Simulation summary

Hf1 Zr2 (space group P6/mmm); HISS; volume of the unit cell (3 atoms): 68.60 Å³; volume per atom: 22.87 Å³
Os2TiGe (space group Fm-3m); r2SCAN; unit-cell volume: 225.3 Å³; number of formula units Z: 4; volume per atom: 14.08 Å³